According to r²SCAN, CaLa2Rh4Sb3 in P-4m2 has a quadrupole coupling size (La) of 29.9 MHz and a highest NQR line (La) of 6.17 MHz.
At the r²SCAN level, LaMgGa2 in Pnma, #62 shows a quadrupole coupling size (Mg) of 2.92 MHz and a highest NQR line (Mg) of 0.824 MHz.
According to r²SCAN, YAg2In in P63/mmc has a quadrupole coupling size (In) of 277 MHz and a highest NQR line (In) of 46.1 MHz.
At the r²SCAN level, La2MoO6 in P21/c shows a quadrupole coupling size (Mo) of 1.85 MHz and a highest NQR line (Mo) of 0.534 MHz.
At the r²SCAN level, Rb2BiSbO4 in C2 shows a quadrupole coupling size (Sb) of 538 MHz and a highest NQR line (Sb) of 152 MHz.
According to r²SCAN, Zr2CoZn3 in R-3m has a quadrupole coupling size (Co) of 31.9 MHz, a highest NQR line (Co) of 6.84 MHz, a field gradient Vzz (Zn) of 3.54 ×10²¹ V/m², a field gradient's asymmetry (Zn) of 0.72, a quadrupole coupling size (Zn) of 10.4 MHz and a highest NQR line (Zn) of 2.90 MHz.
According to r²SCAN, ordered Ti3In0.5Al0.5 in P-6m2, #187 has a quadrupole coupling size (Al) of 0.391 MHz and a highest NQR line (Al) of 0.117 MHz.
At the r2SCAN+rVV10 level, CsBeAuS2 in Cmme shows a quadrupole coupling size (Be) of 0.112 MHz, a highest NQR line (Be) of 0.059 MHz, a field gradient Vzz (S) of 8.26 ×10²¹ V/m², a field gradient's asymmetry (S) of 0.26, a quadrupole coupling size (S) of 13.9 MHz and a highest NQR line (S) of 7.00 MHz.
According to r²SCAN, Mn3Co4Sb in I4/mmm has a quadrupole coupling size (Sb) of 16.4 MHz and a highest NQR line (Sb) of 4.93 MHz.
At the r2SCAN+rVV10 level, Ta3SI7 in P3m1, #156 shows a quadrupole coupling size (S) of 2.98 MHz and a highest NQR line (S) of 1.49 MHz.
According to r2SCAN+rVV10, KLi2VS4 in Ama2, #40 has a quadrupole coupling size (V) of 1.66 MHz and a highest NQR line (V) of 0.331 MHz.
At the r2SCAN+U level, MgInMoF6 in P-31c, #163 shows a quadrupole coupling size (In) of 49.6 MHz, a highest NQR line (In) of 8.26 MHz, a field gradient Vzz (Mo) of 2.97 ×10²¹ V/m², a field gradient's asymmetry (Mo) of 0.00, a quadrupole coupling size (Mo) of 1.58 MHz and a highest NQR line (Mo) of 0.473 MHz.